Crystal; Space group; System; Functional; Binding energy E_b of one inserted O atom [eV]; Change in cell volume induced by one extra oxygen atom [Å^3]; Change in total magnetic moment of the cell on adding one O atom [μ_B]; Magnitude of ΔV on incorporation of one O atom [Å^3]
orthorhombic GaFeSr3O6; #65; native O interstitial; r2SCAN+U; 0.65; -0.6; 0.00; 0.6